Simulation summary

- ZrMoO4 in C2/m: r2SCAN+U elastic tensor component C44 99.8 GPa, elastic tensor component C55 89.8 GPa, elastic tensor component C66 36.1 GPa, elastic tensor component C15 9.2 GPa, elastic tensor component C25 0.2 GPa, elastic tensor component C35 0.0 GPa
- LaCu2O4 in C2/c: r2SCAN shifted to the HSE06 gap calculated absorption threshold measured from the band-gap energy 0.06 eV, direct optical absorption onset E_onset at 10 μm⁻¹ 1.91 eV, direct contribution to the absorption coefficient at 589 nm 30 per μm, theoretical maximum power conversion efficiency of a 0.5 μm thick solar cell from direct absorption 22.9 %
- Rb2MgMnF6 in P4/mmm, biaxial ε∥ = +0.5%, (001) plane: GGA-PBEsol (remark: not the ground state) largest on-site spin moment 4.118 μ_B, E_strain 0.256 meV/atom, avg. in-plane stress (+ = tension) 0.645 GPa
- Ba2SnSbP in P21/m: HSE calculated direct band gap 0.78 eV, calculated band gap including spin-orbit coupling 0.22 eV, calculated SOC-corrected minimum direct gap 0.75 eV
- Cu5NiAl6 in Cmmm: GGA-PBEsol formation energy -0.27 eV atom⁻¹
- non-crystalline In2O3-SnO2 (49.3 mol% In2O3, balance SnO2): r2SCAN+rVV10 (remark: a learned potential made the glass) density 6.73 g/cm³
- La4AgIn in P21/m: r²SCAN calculated Eg 0.00 eV
- Li3TiV2O6 in P-1: r2SCAN+U principal EFG component Vzz at the Ti site -3.60 ×10²¹ V/m², EFG asymmetry parameter η at the Ti site 0.53, absolute value of the nuclear quadrupole coupling constant of titanium 21.5 MHz, highest NQR transition frequency for Ti 4.47 MHz, principal EFG component Vzz at the V site -4.04 ×10²¹ V/m², EFG asymmetry parameter η at the V site 0.32
- Fe2CuGe2 in Pmma: r²SCAN ε2 at 0.5 eV excluding the intraband (Drude) term 36, ε2 at 0.75 eV excluding the intraband (Drude) term 33, ε2 at 1 eV excluding the intraband (Drude) term 30, ε2 at 1.25 eV excluding the intraband (Drude) term 28, ε2 at 1.5 eV excluding the intraband (Drude) term 24, ε2 at 2 eV excluding the intraband (Drude) term 24
- AgBSe2 in I-42d: a thermal average over PBEsol's bands (fitted to HSE06's, with spin-orbit coupling) electron conductivity effective mass (HSE06) 0.380 mₑ
- SrTcO4I in C2/m: r2SCAN+rVV10 shifted to the HSE06 gap static index of refraction (electronic only) 2.03, optical dielectric constant 4.11, real part of the complex refractive index at 589 nm 2.26, birefringence Δn at long wavelengths 0.089, 589 nm birefringence 0.253, direct optical absorption onset E_onset at 1 μm⁻¹ 2.25 eV
- MgHf4N5 in I4/m: GGA-PBEsol cell volume per atom 11.2 Å³ per atom
- SrMgRhZn2 in P4/mmm: r²SCAN cell volume per atom 22.9 Å³ per atom
- Sc2AsTe in R-3m: r2SCAN, for the best-conducting or the mean polarisation energy of the lowest-lying plasmon mode for the most conducting or the mean polarization 1.13 eV
- ScPd2Co in P4/mmm: PBEsol+SOC total magnetic moment per atom 0.40 μ_B/atom
- Rh5Ge3 in Pbam: r²SCAN calculated Eg 0.00 eV; vs measured: band gap 0 eV (a metal, no gap)